First-principles data

| formula | symmetry | system | theory | mass per unit volume [g/cm³] | atomisation energy per atom [eV per atom] | Fermi-level density of states [per eV per atom] |
|---|---|---|---|---|---|---|
| La4Mg3In | Fmm2 | NM calculation | r²SCAN | 4.96 | 3.17 | 0.977 |